{"formula": "TiHf2Li", "sg": "P4/mmm, tetragonal", "xc": "DFT-r2SCAN", "lowest zone-center optical phonon frequency (negative if imaginary) [cm^-1]": 78.92}
{"formula": "Ni3HfP2", "sg": "C2/m, monoclinic", "xc": "DFT-r2SCAN", "N(EF) including spin-orbit coupling [per eV per atom]": 0.45, "cohesive energy Ec including the spin-orbit interaction [eV atom⁻¹]": 5.26}
{"formula": "ordered AgAlSe0.5S1.5", "sg": "C2, monoclinic", "case": "Va_Al center", "xc": "r²SCAN with HSE06 band edges", "number of unpaired electrons per defect of charge +3": 0.00, "number of unpaired electrons per defect of charge +2": 1, "number of unpaired electrons per defect of charge +1": 0.00, "number of unpaired electrons per defect of charge 0": 1, "number of unpaired electrons per defect of charge -2": 1, "number of unpaired electrons per defect of charge -3": 0.00}
{"formula": "pyrite FeS2", "sg": "Pa-3", "xc": "PBE0", "spin moment at the Fe site [μB]": 0.00}
{"formula": "ordered AlGeTe0.5Se0.5", "sg": "R3m, rhombohedral", "xc": "r²SCAN+rVV10", "magnetic moment per atom [Bohr magnetons per atom]": 0.0}
{"formula": "RaAg2SiS4", "sg": "I-42m, tetragonal", "xc": "DFT-PBEsol", "Debye temperature from elastic constants [K]": 203.7}
{"formula": "MnCaP4O12", "sg": "C2/c, monoclinic", "xc": "r²SCAN+U", "distance to the convex hull [meV atom⁻¹]": 1, "theoretical density [g/cc]": 2.83}
{"formula": "GaZrPt2", "sg": "P63/mmc, hexagonal", "xc": "DFT-r2SCAN", "spectral reflectance R(λ) at 450 nm [%]": 51, "spectral reflectance R(λ) at 550 nm [%]": 38, "spectral reflectance R(λ) at 633 nm [%]": 37, "spectral reflectance R(λ) at 650 nm [%]": 38}
{"formula": "TaCu2Al", "sg": "P4/mmm", "case": "on the lattice of TaCo2Al", "xc": "DFT-PBEsol", "remark": "doubtful", "DOS within ~0.2 eV of EF [states/eV per atom]": 0.472}
{"formula": "TaY3O7 (011) surface", "sg": "Cmcm, orthorhombic", "case": "O termination above 2 O", "xc": "DFT-r2SCAN", "γ_surf [J/m²]": 1.0}
{"formula": "Nb4SiC3 MAX phase", "xc": "r²SCAN with the coupling to phonons", "r2SCAN electronic specific heat coefficient γ, including any spin-orbit correction [mJ/(mol K²)]": 14.47}
{"formula": "In5Au2Sc4", "sg": "P2/m, monoclinic", "xc": "DFT-r2SCAN", "L*": 78, "CIELAB a* (+ red, − green)": 1, "b* coordinate in CIELAB colour space": 4, "CIELAB chroma C*": 4}